| formula | space group | functional | result |
|---|---|---|---|
| Ga2CuZr | P4/mmm | r2SCAN | energy above hull 23 meV/atom; cohesive energy 4.29 eV/atom; states at Fermi level 0.32 per eV per atom; unenhanced Sommerfeld coefficient 3.00 mJ/(mol K²); density 7.64 g/cm³ |
| Mg7Au2Sn | I4/mmm | r2SCAN | energy above hull 40 meV/atom; cohesive energy 2.57 eV/atom; states at Fermi level 0.31 per eV per atom; unenhanced Sommerfeld coefficient 7.3 mJ/(mol K²); density 5.22 g/cm³; formation energy with spin-orbit coupling -0.380 eV/atom |